Computed values

crystal	symmetry	functional	result
ZnSCl2	C2	r²SCAN	unit cell volume (Z = 16) 1949 Å³
rhombohedral AlZnAsS	#160	PET-OMAD-S+D3(BJ) (machine-learned potential)	unit cell volume (hexagonal axes, 12 atoms) 245.7 Å³